## YWN3 (space group Pm, No. 6), at T = 300 K
r2SCAN results
phonon thermal conductivity: 18 W/mK
isotopically pure lattice thermal conductivity: 18 W/mK
lattice thermal conductivity at a grain size of 100 nm: 9.8 W/mK
thermal diffusivity α (lattice only): 8.9 mm²/s
volumetric heat capacity at constant volume: 1.99 MJ/(m³ K)
heat-capacity-weighted anharmonic phonon linewidth as a percentage of frequency: 1.2

## Ba2EuNbO6 (space group C2/c, No. 15), at T = 300 K
r2SCAN results
lattice thermal conductivity κ_L in the a direction: 1.4 W/mK
κ_L,b: 1.4 W/mK
lattice part of the thermal conductivity along c: 1.4 W/mK

## Ba2MgAsP (space group Cmc2_1, No. 36), at T = 300 K
r2SCAN+rVV10 results
phonon thermal conductivity: 2.5 W/mK
isotopically pure lattice thermal conductivity: 2.5 W/mK
lattice thermal conductivity at a grain size of 100 nm: 1.6 W/mK
thermal diffusivity α (lattice only): 1.9 mm²/s
volumetric heat capacity at constant volume: 1.26 MJ/(m³ K)
heat-capacity-weighted anharmonic phonon linewidth as a percentage of frequency: 1.8

## Co2SiO4 (space group Fd-3m, No. 227), at T = 300 K
r2SCAN+U results
phonon thermal conductivity: 18 W/mK
isotopically pure lattice thermal conductivity: 19 W/mK
lattice thermal conductivity at a grain size of 100 nm: 10 W/mK
thermal diffusivity α (lattice only): 6.1 mm²/s
volumetric heat capacity at constant volume: 3.04 MJ/(m³ K)
heat-capacity-weighted anharmonic phonon linewidth as a percentage of frequency: 1.2

## Mn2FeWO6 (space group P1, No. 1), at T = 300 K
r2SCAN+U results
phonon thermal conductivity: 3.2 W/mK
isotopically pure lattice thermal conductivity: 3.2 W/mK
lattice thermal conductivity at a grain size of 100 nm: 2.3 W/mK
thermal diffusivity α (lattice only): 1.1 mm²/s
volumetric heat capacity at constant volume: 2.91 MJ/(m³ K)
heat-capacity-weighted anharmonic phonon linewidth as a percentage of frequency: 4.1

## CaLaAsSe (space group R3m, No. 160), at T = 600 K
r2SCAN+rVV10 results
lattice thermal conductivity κ_L in the a direction: 3.6 W/mK
κ_L,b: 3.6 W/mK
lattice part of the thermal conductivity along c: 2.3 W/mK

## Zn2SiO4 (space group I-42d), at 300 K
r2SCAN results
phonon thermal conductivity: 11 W/mK
isotopically pure lattice thermal conductivity: 11 W/mK
lattice thermal conductivity at a grain size of 100 nm: 5.8 W/mK
thermal diffusivity α (lattice only): 4.1 mm²/s
volumetric heat capacity at constant volume: 2.58 MJ/(m³ K)
heat-capacity-weighted anharmonic phonon linewidth as a percentage of frequency: 1.3